| crystal | space group | functional | remark | computed Eg [eV] |
|---|---|---|---|---|
| CsHgSmTe3 | No. 63 | r2SCAN+rVV10 | 4f levels left out | 1.3 |
| Mn3Ta | No. 156 | r²SCAN | - | 0.0 |
| CaInSbSe | No. 160 | HSEsol | - | 1.1 |
| AlAsInP | No. 25 | DD-RSH-CAM | - | 1.9 |